First-principles data

Task: estimate the r2SCAN+rVV10 result for KSnI₂Br (No. 11).
Answer: band centre from the valence band top (filled shells, I 5p) -2.03 eV, electrons per atom (filled shells, Br 4p) 5.5 and band centre from the valence band top (filled shells, Br 4p) -2.27 eV

Task: estimate the r2SCAN+rVV10 result for LaAgSe₂ (No. 14).
Answer: band centre from the valence band top (filled shells, Se 4p) -2.41 eV

Task: estimate the r2SCAN+U result for Cs₂UI₂Cl₄ (No. 139).
Answer: band centre from the valence band top (filled shells, I 5p) -1.04 eV, electrons per atom (filled shells, Cl 3p) 5.4 and band centre from the valence band top (filled shells, Cl 3p) -2.53 eV

Q: What does r2SCAN+rVV10 give for KTl₂InBr₄ (No. 10)?
A: The band centre from the valence band top (filled shells, In 5s) is -2.79 eV, the electrons per atom (filled shells, In 5p) is 0.9, the electrons per atom (filled shells, Br 4p) is 5.5 and the band centre from the valence band top (filled shells, Br 4p) is -2.69 eV.

Task: estimate the r2SCAN+rVV10 result for Pb₃SeS₂ (No. 15).
Answer: band centre from the valence band top (filled shells, S 3p) -2.72 eV

Task: estimate the r2SCAN+rVV10 result for K4TlI5 (I4/mmm).
Answer: band centre from the valence band top (filled shells, I 5p) -1.46 eV

Q: What does r2SCAN give for YZn3As3 (Ama2)?
A: The band centre from the valence band top (filled shells, As 4p) is -3.07 eV.

Task: estimate the r2SCAN+rVV10 result for CaAcAsTe (No. 160).
Answer: band centre from the valence band top (filled shells, As 4p) -0.92 eV, electrons per atom (filled shells, Te 5s) 1.7, band centre from the valence band top (filled shells, Te 5s) -10.30 eV, electrons per atom (filled shells, Te 5p) 4.9 and band centre from the valence band top (filled shells, Te 5p) -1.95 eV

Task: estimate the r2SCAN+rVV10 result for Ag₂ScAlTe₄ (No. 82).
Answer: band centre from the valence band top (filled shells, Te 5s) -10.63 eV, electrons per atom (filled shells, Te 5p) 4.7 and band centre from the valence band top (filled shells, Te 5p) -2.04 eV

Task: estimate the r2SCAN+rVV10 result for SrLaAuSe₃ (No. 63).
Answer: band centre from the valence band top (filled shells, Se 4p) -2.32 eV

Task: estimate the r2SCAN+rVV10 result for RbLiThCl6 (P-31c).
Answer: band centre from the valence band top (filled shells, Cl 3p) -0.82 eV

Task: estimate the r2SCAN+rVV10 result for HgGaSeCl (No. 156).
Answer: band centre from the valence band top (filled shells, Se 4p) -3.66 eV, electrons per atom (filled shells, Cl 3p) 5.4 and band centre from the valence band top (filled shells, Cl 3p) -3.22 eV

Task: estimate the r2SCAN+rVV10 result for Rb₂GeBr₆ (No. 225).
Answer: band centre from the valence band top (filled shells, Br 4p) -1.52 eV

Q: What does r2SCAN+rVV10 give for CuPuGeTe₃ (No. 11)?
A: The band centre from the valence band top (filled shells, Ge 4s) is -7.19 eV, the electrons per atom (filled shells, Ge 4p) is 2.1, the electrons per atom (filled shells, Te 5s) is 1.7, the band centre from the valence band top (filled shells, Te 5s) is -11.32 eV, the electrons per atom (filled shells, Te 5p) is 4.3 and the band centre from the valence band top (filled shells, Te 5p) is -2.83 eV.

Q: What does r2SCAN+rVV10 give for Sb₂SeS₂ (No. 12)?
A: The band centre from the valence band top (filled shells, S 3p) is -2.78 eV.

Task: estimate the r2SCAN+rVV10 result for K5TlBr6 (C2/m).
Answer: band centre from the valence band top (filled shells, Br 4p) -1.25 eV

Q: What does r2SCAN give for Ag₅SbS₄ (No. 71)?
A: The band centre from the valence band top (filled shells, S 3p) is -3.86 eV.

Q: What does r2SCAN+U give for Li2AgUCl8 (P-1)?
A: The band centre from the valence band top (filled shells, Cl 3p) is -2.68 eV.